First-principles data

## Mg₅Mn₂Se₃Te₄ [R3m]
PET-OMat-S+D3(BJ) (machine-learned potential) results
shear modulus (Hill average): 11.23 GPa
Young's modulus (Hill average): 30.97 GPa
elastic constant C11: 61.18 GPa
elastic constant C12: 34.71 GPa
elastic constant C13: 30.99 GPa
elastic constant C33: 65.76 GPa

## VWP₂ [P3̄m1]
PET-OMat-S (machine-learned potential) results
shear modulus (Hill average): 133.3 GPa
Young's modulus (Hill average): 323.8 GPa
elastic constant C11: 278.5 GPa
elastic constant C12: 103.1 GPa
elastic constant C13: 140.9 GPa
elastic constant C33: 420.0 GPa

## V₂ZrCrN₄ [Pmmm]
PET-OMat-S (machine-learned potential) results
shear modulus (Hill average): 98.47 GPa
Young's modulus (Hill average): 257.9 GPa
highest zone-centre vibration of the computed cell: 604.4 cm⁻¹
Poisson's ratio (Hill average): 0.309
longitudinal speed of sound in a polycrystal: 7.466 km/s
transverse speed of sound in a polycrystal: 3.922 km/s

## Ta₃Nb₅N₁₂ [Pm]
PET-OMAD-S (machine-learned potential) results
shear modulus (Hill average): 159.8 GPa
Young's modulus (Hill average): 410.5 GPa
highest zone-centre vibration of the computed cell: 742.1 cm⁻¹
Poisson's ratio (Hill average): 0.284
longitudinal speed of sound in a polycrystal: 7.304 km/s
transverse speed of sound in a polycrystal: 4.010 km/s